FeCo4Al5 (P4/mmm, #123) by Meep, on r²SCAN => wire-grid extinction ratio at 193 nm 27.8 dB, wire-grid transmittance at 193 nm 29 %
α-SrGeO3 by Meep, on r²SCAN with the gap of HSE06 => wire-grid extinction ratio at 193 nm 4.5 dB, wire-grid transmittance at 193 nm 74 %
Ca2Dy2Ti2TaNbO8N4 (P1, #1) by Meep, on r²SCAN with the gap of HSE06 => wire-grid extinction ratio at 193 nm 46.8 dB, wire-grid transmittance at 193 nm 27 %
Y8Sc7Ga (P-6m2, #187), gap: HSE06, wavelength: 193, period: 100, width: 30, height: 150 by Meep, on r²SCAN => wire-grid extinction ratio at 193 nm 9.7 dB, wire-grid transmittance at 193 nm 23 %
Mn2V3O8 (P31c) by Meep, on r²SCAN+U with the gap of HSE06 => wire-grid extinction ratio at 193 nm 21.6 dB, wire-grid transmittance at 193 nm 35 %